First-principles data

compound & space group & functional & remark & result \\
\hline
orthorhombic Al$_9$Ta$_2$W & Fmmm & PBEsol & - & cell volume V (48 atoms) 735.7 Å³; volume per atom 15.33 Å³ \\
La2AuZnAg2 & Cm & MACE-MPA-0 (machine-learned potential) & - & unit cell volume 588.3 Å³; number of atoms in the cell 24 \\
tetragonal Ba$_2$InNbO$_6$ (barium indium niobate) & P4/mmm & r²SCAN+rVV10 & - & unit cell volume 143.1 Å³; number of formula units Z 1; volume per atom 14.31 Å³ \\
hexagonal MgPdY & P-62m & r²SCAN+D3(BJ)-ATM & - & conventional cell volume (Z = 3) 192.3 Å³; volume per atom 21.37 Å³ \\
PdCuAl2 & Fm-3m & AM05 & - & unit cell volume 216.8 Å³; number of atoms in the cell 16 \\
tetragonal CuGa$_2$Zn & P4/mmm & r2SCAN & - & volume of the unit cell 58.52 Å³; number of formula units Z 1; volume per atom 14.63 Å³ \\
half-Heusler ZrNiGe & F-43m & SG4 & - & volume of the conventional unit cell (Z = 4) 197.2 Å³ \\
hexagonal NiGe (nickel germanide) & P6/mmm & PBEsol & - & conventional cell volume 82.81 Å³; number of formula units Z 3; volume per atom 13.80 Å³ \\
orthorhombic Ca$_2$Cu$_5$N$_3$ & Cmmm & r2SCAN & - & volume of the conventional unit cell 336.0 Å³; number of formula units Z 2 \\
wurtzite cadmium sulfide & P6$_3$mc & PW91 & - & unit cell volume 103.2 Å³; number of formula units Z 2 \\
ScGe & Cmcm & PET-OMAD-S (machine-learned potential) & - & volume of the unit cell (8 atoms) 148.4 Å³ \\
orthorhombic AlAs$_2$In$_3$PSb & Amm2 & PBEsol & - & conventional cell volume 354.6 Å³; number of formula units Z 2 \\
rhombohedral GeSb$_2$Se$_6$Si & R3 & rev-vdW-DF2 & - & conventional cell volume (hexagonal axes) 798.2 Å³; number of formula units Z 3 \\
TaPt & P4/mmm & EAM (force field) & doubtful: it relaxed to a cell whose proportions differ from the given one's by over 8% & unit cell volume (2 atoms) 33.16 Å³; volume per atom 16.58 Å³ \\
NaAlO2 & P63/mmc & PET-OMAD-S (machine-learned potential) & - & conventional cell volume 89.89 Å³; number of formula units Z 2; volume per atom 11.24 Å³ \\
dolomite-type C$_2$CdMgO$_6$ & - & PBEsol & - & unit cell volume (hexagonal axes) 308.2 Å³; number of formula units Z 3 \\
AgSeS3 & C2 & PBE & - & cell volume (Z = 4) 599.2 Å³ \\
CsCl-type potassium hydride & - & PBEsol & - & cell volume V 37.15 Å³; number of atoms in the cell 2 \\
tetragonal Na$_2$S$_4$SiSr & I-4 & r2SCAN & - & cell volume V (16 atoms) 398.3 Å³; volume per atom 24.89 Å³ \\
tetragonal AlIr$_2$Nb & I4/mmm & r2SCAN & - & cell volume V (8 atoms) 120.1 Å³; volume per atom 15.01 Å³ \\
orthorhombic AuBa & Pnma & PBE & - & unit-cell volume 273.6 Å³; number of formula units Z 4; volume per atom 34.20 Å³ \\
Ga4NP2As & R3m & GFN1-xTB (tight binding) & - & unit-cell volume (hexagonal axes, 24 atoms) 493.1 Å³; volume per atom 20.54 Å³ \\
tetragonal As$_4$CdSi$_2$Zn & I-4 & r²SCANh & - & volume of the conventional unit cell 360.8 Å³; number of atoms in the cell 16; volume per atom 22.55 Å³ \\
hexagonal Au$_3$Cu$_2$In & P-6m2 & r²SCAN+SOC & - & unit cell volume (6 atoms) 98.45 Å³ \\